Calculated properties

DFT-r2SCAN run on Ti3Tc2Ag (P4/mmm, tetragonal) finished: formation energy relative to the convex hull = 0.0 meV/atom, energy of cohesion = 5.31 eV/atom, DOS at EF = 0.71 per eV per atom, bare electronic specific heat coefficient γ = 9.96 mJ/(mol K²), theoretical density = 7.91 g/cc
DFT-r2SCAN run on MnTi4N5 (I4/mmm, tetragonal) finished: formation energy relative to the convex hull = 14 meV/atom, energy of cohesion = 6.25 eV/atom, DOS at EF = 0.36 per eV per atom, bare electronic specific heat coefficient γ = 8.5 mJ/(mol K²), theoretical density = 5.55 g/cc